First-principles data

Within PBE, intermetallic RbMgBi (space group P4/nmm, no. 129) is found to have a volume of the conventional unit cell of 221.9 Å³ and a number of formula units Z of 2.
In2PdAu3Sn3 (space group P3m1) was studied in r2SCAN, where its volume of the conventional unit cell equals 209.1 Å³, its number of formula units Z equals 1 and its volume per atom equals 23.23 Å³.